Calculated properties

Bi2Te3 (R-3m) by DFT-LDA → volume of the conventional unit cell (hexagonal axes) 497.3 Å³, number of atoms in the cell 15